First-principles data

When ordered Sn₀.₂₅Si₀.₅Ge₀.₂₅ [No. 8] is calculated with PBE, the cell volume (16 atoms) is 398.3 Å³ and the volume per atom is 24.90 Å³.
We ran r2SCAN on BaLaV₂O₅ [No. 123] and found that its conventional cell volume (9 atoms) is 120.2 Å³.
When BaCa₄O₅ [No. 12] is calculated with r2SCAN, the unit cell volume is 305.7 Å³ and the number of formula units Z is 2.
When Sc₆Hf₂N₇ [No. 225] is calculated with r2SCAN, the cell volume (60 atoms) is 731.4 Å³.
We ran PBE on Ta3B2As2 [P-6m2] and found that its volume of the conventional unit cell is 96.39 Å³ and its number of atoms in the cell is 7.
When PdAgAuIn [No. 156] is calculated with PBE, the cell volume is 74.27 Å³ and the number of formula units Z is 1.
When Ba3Sc10Ru8 [P4/mmm] is calculated with r2SCAN, the cell volume V (21 atoms) is 538.6 Å³.
We ran PBEsol on Fe2AlO4 spinel [Fd-3m] and found that its volume of the conventional unit cell is 561.0 Å³ and its number of formula units Z is 8.
When Ni₄Be₄P [No. 160] is calculated with r2SCAN, the unit cell volume (hexagonal axes, Z = 3) is 257.9 Å³.
We ran r²SCAN+rVV10 on NbRuTe₄ [No. 31] and found that its volume of the unit cell (24 atoms) is 621.4 Å³.
We ran MACE-MPA-0 (machine-learned potential) on Ca₂HgSi [No. 225] and found that its conventional cell volume (16 atoms) is 400.5 Å³.
When InGa₅BAs₇ [No. 160] is calculated with LDA, the volume of the conventional unit cell (hexagonal axes, Z = 3) is 910.5 Å³.